SG4 predicts that Sn4RuP4 (P1) has a formation energy of -0.2 eV per atom.

r²SCAN+rVV10 gives rhombohedral Bi2AsS (R-3m, rhombohedral) a formation energy of -0.1 eV per atom.